Calculated properties

formula  symmetry  system  theory  remark  electronic heat capacity coefficient [mJ/(mol K²)]
anti-CdI2-type Ti2O  P-3m1  -1% uniaxial strain along [1-100]  PBEsol+DMFT  -  3.069
NbW3  Immm, #71  -  PBEsol+DMFT  -  4.116
TaCo  Pm-3m, #221  -  PBEsol+DMFT  not the ground state  13.528
Ti4SiC2S  P-6m2, #187  (11-20) facet, 4.6 Å slab  PBEsol+DMFT  -  8.560
Zr3VC3N  R3m, #160  -  PBEsol+DMFT  -  4.120
Sc4CoCu2Ga  R-3m, #166  +2.4% biaxial strain parallel to (10-10)  PBEsol+DMFT  -  11.912
TaTiSi  Cmcm, #63  -  PBEsol+DMFT  -  7.302
RhCo2Ni2Al5  P4/mmm  -  PBEsol+DMFT  -  13.81
ZrV4Se10  P-3m1  -  PBEsol+DMFT  -  77.79
RhNi7  Fm-3m, #225  -0.8% biaxial strain parallel to (001)  PBEsol+DMFT  -  106.40
Ti2FePtCo2Al2  P-4m2, #115  -  PBEsol+DMFT  -  23.096
LiMoPO  Pmma, #51  -  PBEsol+DMFT  -  12.132